Simulation summary

triclinic La$_2$Ru$_2$Ga$_3$ in #2 by DFT-r2SCAN => EFG V$_{zz}$ (La) -8.38 ×10²¹ V/m², EFG asymmetry (La) 0.80, magnitude of e²qQ/h at the La site 41.7 MHz, highest-frequency La NQR line 8.33 MHz, EFG V$_{zz}$ (Ru) 13.8 ×10²¹ V/m², EFG asymmetry (Ru) 0.59
rhombohedral Tl$_8$NpSe$_6$ in #148 by r2SCAN+rVV10 => EFG V$_{zz}$ (Se) 6.16 ×10²¹ V/m², EFG asymmetry (Se) 0.77
tetragonal C$_{14}$H$_6$CoKN$_2$O$_8$ in #88 by r2SCAN+rVV10 => EFG V$_{zz}$ (K) -0.73 ×10²¹ V/m², EFG asymmetry (K) 0.00, magnitude of e²qQ/h at the K site 1.07 MHz, highest-frequency K NQR line 0.534 MHz, EFG V$_{zz}$ (Co) -9.15 ×10²¹ V/m², EFG asymmetry (Co) 0.00
triclinic C$_{15}$H$_{15}$Cl$_2$N$_5$OPd in #2 by r2SCAN+rVV10 => EFG V$_{zz}$ (O) -15.2 ×10²¹ V/m², EFG asymmetry (O) 0.12, magnitude of e²qQ/h at the O site 9.39 MHz, highest-frequency O NQR line 2.81 MHz